Compound; Symmetry; Functional; Remark; Result
D03 Fe₃Al; -; PBE; -; "volume of the conventional unit cell 189.2 Å³; number of formula units Z 4"
RbIO₃; Pmn2₁; r2SCAN; -; "volume of the conventional unit cell (Z = 2) 185.4 Å³; volume per atom 18.54 Å³"
C₄H₇N₃Te₂; P2₁/c; HSE06+D3; doubtful: the cells may differ in a second way, such as a distortion that only some of them made, so their differences needn't come from the stated change; "volume of the conventional unit cell 865.6 Å³; number of atoms in the cell 64"
Cd3SeTe2; P3m1; PET-MAD-S 1.6 (machine-learned potential); -; volume of the conventional unit cell (6 atoms) 198.4 Å³
Gd₂Si₂O₇; C2/m; HSE06; -; volume of the conventional unit cell (Z = 2) 296.6 Å³
ZrTiSnTe6; P3m1; HSE06+D3(BJ); -; "volume of the conventional unit cell 246.4 Å³; number of formula units Z 1"
LaPuNI₂Br; C2/m; r²SCAN+rVV10; -; volume of the conventional unit cell (Z = 4) 733.7 Å³
Fe2SeTe; P-3m1; PW91; -; "volume of the conventional unit cell 147.5 Å³; number of atoms in the cell 8; volume per atom 18.44 Å³"
LiCu₂PSe₄; I-4; HSE06+D3; -; volume of the conventional unit cell (Z = 2) 320.3 Å³
La₂GaO₂Cl; P4/nmm; r²SCAN+rVV10; -; volume of the conventional unit cell (12 atoms) 249.8 Å³
Cs₂Ag₂TiSe₄; C222; PBEsol; -; volume of the conventional unit cell (Z = 2) 528.4 Å³
ZrPtSiGe; Pmm2; MACE-MPA-0 (machine-learned potential); -; "volume of the conventional unit cell 137.7 Å³; number of atoms in the cell 8"
ScPdCuGe₂; I-4m2; PBEsol; -; volume of the conventional unit cell (10 atoms) 161.1 Å³
La₃Sc; Imm2; BLYP; -; volume of the conventional unit cell (Z = 2) 288.7 Å³
ordered AlP₀.₅As₀.₅; Cm; r2SCAN; -; "volume of the conventional unit cell 519.2 Å³; number of atoms in the cell 24"
NaKNiF₄; I4mm; PET-OMat-S (machine-learned potential); -; volume of the conventional unit cell (14 atoms) 203.3 Å³